Computed values

LAK predicts that IrSrO3 (Cmcm, no. 63) (remark: other calculations of this phase find no net moment) has a net moment of 1.00 μB/formula unit.

DFT (r2SCAN) predicts that VNb6S8 (P2/m, no. 10) has a total magnetic moment of 0.00 μB/formula unit.

DFT (r2SCAN) gives GaSc2S4 (R-3m, no. 166) a magnetic moment per formula unit of 0.00 μB.

DFT (PBEsol) gives Tl10Cd2Cs5 (C2/m, no. 12) a net moment of 0.00 μB/formula unit.

DFT (r2SCAN) gives ZnAcAsO (P4/nmm, no. 129) a total spin moment of 0.00 μB/formula unit.

r2SCAN+rVV10 gives Sn8In3Rh9K3 (R-3m, no. 166) a magnetic moment of 0.00 μB per formula unit.

DFT (r2SCAN) predicts that GaAs has a magnetic moment of 0.00 μB/formula unit.

PBE+U gives AlMnBa2O5 (Imma, no. 74) (remark: another spin order may be lower) a total magnetic moment of 4.00 μB/formula unit.

HSEsol predicts that ZrCrO3 (Pnma, no. 62) (remark: not the ground state) has a net magnetisation per formula unit of 4.0 Bohr magnetons.

DFT (PBE) gives Fe2Ba4S4I5 (I4/m, no. 87) a total magnetic moment of 0.98 μB/formula unit.

r2SCAN+U gives TiRhCuO4 (P4122, no. 91) a total spin moment of 0.00 μB per formula unit.

DFT (PBEsol) gives Nb3VSe8 (P-6m2) (remark: another spin order may be lower) a magnetic moment of 1.01 μB per formula unit.

DFT (r2SCAN) predicts that BaTcO3 (Pm-3m) has a magnetic moment per formula unit of 0.00 μB.

r2SCANh gives CdAg2SiS4 (I-42m, no. 121) a total magnetic moment of 0.00 μB/formula unit.

DFT (r2SCAN) predicts that ReMo2Ba2CsO12 (C2/c, no. 15) has a magnetic moment per formula unit of 0.00 μB.

DFT (PBE) predicts that PdCo (Pm-3m, no. 221) (remark: other calculations of this phase find no net moment) has a total magnetic moment per formula unit of 2.25 μB.

DFT (PBE) predicts that Fe6AgGe4 (R-3m) has a magnetic moment of 0.00 μB per formula unit.

MVS predicts that Fe3Sn (Immm) (remark: another spin order may be lower) has a net moment of 7.49 μB/formula unit.

r2SCAN+rVV10 gives CsSeS (C2/c) a magnetic moment of 0.00 μB per formula unit.

DFT (r2SCAN) gives WIn3O6 (P-1, no. 2) a net magnetisation per formula unit of 0.00 Bohr magnetons.

PBEsol+SOC predicts that In3U (Pm-3m, no. 221) has a net moment of 0.00 μB/formula unit.

DFT (LDA) gives Ni2Cl3Br (C2/m) (remark: another spin order may be lower) a magnetic moment of 4.00 μB per formula unit.

DFT (r2SCAN) gives MoSr2OS3 (P1, no. 1) a net magnetic moment of 0.08 μB/formula unit.

TM gives OsCoBa2O6 (Fm-3m, no. 225) (remark: another spin order may be lower) a total magnetic moment per formula unit of 4.25 μB.

DFT (PBEsol) gives Ni5PdFe2Mn2 (Pmmm, no. 47) (remark: another spin order may be lower) a magnetic moment of 14.12 μB per formula unit.

BEEF-vdW gives MnCu2SiS4 (I-42m, no. 121) (remark: other calculations of this phase find no net moment) a net moment of 5.00 μB/formula unit.

r2SCAN+rVV10 predicts that V2O3(SO4)2 (C2) has a net magnetisation of 0.00 μB per formula unit.

DFT (r2SCAN) gives Al2Ni2Mg2O9 (P-3c1, no. 165) a net moment of 0.00 μB/formula unit.

DFT (PBE) predicts that MnNiSb (I-4m2, no. 119) (remark: not the ground state) has a total spin moment of 0.00 μB per formula unit.

vdW-DF-cx gives PdPtFe6 (P4/mmm, no. 123) (remark: another spin order may be lower) a total magnetic moment per formula unit of 16.64 μB.

r2SCAN+rVV10 predicts that AlCa3N3 (P21/c, no. 14) has a magnetic moment of 0.00 μB per formula unit.

DFT (r2SCAN) predicts that Ba2K2OTe2 (I4/mmm, no. 139) has a net magnetic moment of 0.00 μB per formula unit.